## CH5N3 (P212121)
DFT-HSE06 results
calculated least direct gap: 5.99 eV
calculated band gap with spin-orbit coupling: 5.93 eV

## SnF3 (tin fluoride) (R-3)
r2SCAN+rVV10 results
volume: 12.9 Å³/atom